Au₃Pd₂Mg₃ in Pmmm by DFT (r2SCAN) => unscreened plasma energy of free electrons 6.58 eV, least unscreened plasma energy over polarisations 5.77 eV, plasmonic quality −ε1/ε2 at 633 nm 0.75, sunlight absorbed by an opaque piece 28 %, daylight through a 10 nm film 33 %, width of hyperbolic range 0.00 eV
Hf₅RbN₆ in P-3m1 by DFT (r2SCAN) => shear modulus 108 GPa, Young's modulus 271 GPa
amorphous Nb2O5, interstitial Li, mean over sites by DFT (r2SCAN) (remark: the same calculation in HSE06 failed its lab check; a learned potential made the glass) => transition level above valence band (+1/0) 3.10 eV
Sn₂Zr₃S₈ in C2/m by r2SCAN+rVV10 => energy above hull 64 meV/atom, cohesive energy 5.16 eV/atom, density 4.02 g/cm³, formation energy with spin-orbit coupling -1.347 eV/atom
NbTa₅Si₄ in P4/m by PET-OMat-S (machine-learned potential) => energy of formation -0.58 eV/atom
ZnGe₂Sb₂ in C2/m, start: HSE06 by G0W0 from HSE06 with spin-orbit coupling => margin of the class by G0W0 0.27 eV, inversion energy by G0W0 (negative if inverted) -0.27 eV, lasting inversion energy by G0W0 -0.27 eV
NpBr₄ in I4₁/amd, +2.25% biaxial strain in the (100) plane, other dimensions held by DFT (PBEsol) => mean distance to the nearest neighbour 2.785 Å, shortest distance from Np to its first shell of neighbours 2.770 Å, longest distance from Np to its first shell of neighbours 3.047 Å
Bi₃La₁₀Sb₃ in P-62m by r2SCAN+rVV10 => states at the Fermi level 0.66 per eV per atom